KMnTe2 [I-4m2] | r2SCAN+rVV10 | magnetisation: 0.36 T | spin polarisation at Fermi level: 100 %
BaSrScGaO₅ [Cc] | DFT (r2SCAN) | magnetic moment: 0.00 μB per atom